- magnesium mercury sulfide (MgHgS₂) (Pmn2₁, #31): r²SCAN conventional cell volume (8 atoms) 194.0 Å³
- rubidium lead zinc selenide (Rb₂PbZn₂Se₄) (C2/m, #12): r2SCAN+rVV10 volume of the conventional unit cell (Z = 2) 513.2 Å³
- Bi24B2O39 (P1): r²SCAN unit cell volume (65 atoms) 1044 Å³, volume per atom 16.06 Å³
- ZrTiSiGe (Pmmm, #47): GGA-PBE unit cell volume 68.80 Å³, number of formula units Z 1, volume per atom 17.20 Å³
- Ba₂SrIn₂As₂P₂ (Cm, #8): MACE-MPA-0+D3(BJ) (machine-learned potential) volume of the unit cell (18 atoms) 515.5 Å³
- Ni5PtCu4Ga2 (C2/m): GGA-PBEsol unit cell volume 278.2 Å³, number of atoms in the cell 24
- AlBi2FeO6 (R3): GGA-PBE cell volume V (hexagonal axes, 30 atoms) 371.2 Å³, volume per atom 12.37 Å³
- V₃Mn₃Ga₂ intermetallic (Pn3̄m, #224): r²SCAN unit cell volume (16 atoms) 219.7 Å³, volume per atom 13.73 Å³
- Sn₂N₂S (P6₃/mmc, #194): RPBE unit cell volume 162.1 Å³, number of formula units Z 2
- MgInNO (Pmc2₁, #26): MACE-MPA-0 (machine-learned potential) volume of the unit cell 116.1 Å³, number of atoms in the cell 8
- magnesium tin oxide (MgSnO₃) (C2/m, #12): r²SCAN volume of the unit cell (20 atoms) 235.8 Å³, volume per atom 11.79 Å³
- yttrium cobalt boride (YCo₄B) (P6/mmm, #191): GGA-PBEsol volume of the unit cell 141.9 Å³, number of atoms in the cell 12
- PtO(SO₄) (P1̄, #2): r2SCAN+D4 unit cell volume 170.4 Å³, number of formula units Z 2
- indium aluminum telluride (InAlTe₃) (Cmc2₁, #36): HSE06+D3(BJ) unit-cell volume (Z = 4) 607.8 Å³
- potassium molybdenum oxide (K₂Mo₂O₇) (P1̄, #2): r2SCANh unit cell volume 350.0 Å³, number of atoms in the cell 22, volume per atom 15.91 Å³
- rubidium yttrium sulfide (RbYS₂) (R3̄m, #166): DFT-LDA cell volume V (hexagonal axes) 305.0 Å³, number of formula units Z 3, volume per atom 25.42 Å³
- Ag₂CuAl intermetallic (Pmmm, #47): DFT-LDA volume of the unit cell 57.37 Å³, number of atoms in the cell 4
- Li4CuCoO4 (P2/m): GGA-PBE cell volume V (10 atoms) 95.54 Å³
- K2Mo5O15 (P21/m): r2SCAN+rVV10 volume of the conventional unit cell 600.6 Å³, number of atoms in the cell 44, volume per atom 13.65 Å³
- rubidium strontium nickel fluoride (Rb₂SrNiF₆) (Fm3̄m, #225): r2SCAN+U unit cell volume 669.2 Å³, number of formula units Z 4
- LiZrIrSn intermetallic (F4̄3m, #216): PET-OMAD-S (machine-learned potential) cell volume V 265.0 Å³, number of atoms in the cell 16
- iridium beryllium boride (Ir₄Be₃B) (Cmmm, #65): GGA-PBE cell volume V (Z = 2) 171.8 Å³
- Y₃Ru intermetallic (Pnma, #62): r²SCAN volume of the conventional unit cell 430.1 Å³, number of atoms in the cell 16
- NbSi₆C₇ (R3m, #160): r²SCAN cell volume V (hexagonal axes) 457.4 Å³, number of formula units Z 3, volume per atom 10.89 Å³
- scandium aluminum nitride (Sc₃Al₂N₅) (Immm, #71): GGA-PBEsol unit-cell volume 201.3 Å³, number of formula units Z 2
- copper gold gallium oxide (CuAuGa₂O₄) (P6̄m2, #187): r²SCAN unit cell volume (8 atoms) 91.68 Å³
- Ca₄GeBr₄ (P4̄3m, #215): GGA-PBEsol cell volume (9 atoms) 311.1 Å³
- MoRhCo₂ intermetallic (P3m1, #156): GGA-PBEsol unit-cell volume 50.13 Å³, number of formula units Z 1, volume per atom 12.53 Å³
- cesium lead zinc fluoride (Cs₂PbZnF₆) (Fm3̄m, #225): optB88-vdW volume of the unit cell (Z = 4) 746.6 Å³
- lead zirconium titanium oxide (Pb₂ZrTiO₆) (P4mm, #99): MACE-MPA-0 (machine-learned potential) unit cell volume 146.8 Å³, number of atoms in the cell 10
- MgCdZnO3 (R3m): SevenNet-l3i5+D3(BJ) (machine-learned potential) volume of the conventional unit cell (hexagonal axes) 242.8 Å³, number of formula units Z 3
- L10 NiFe (P4/mmm): HSE volume of the conventional unit cell 23.12 Å³, number of formula units Z 1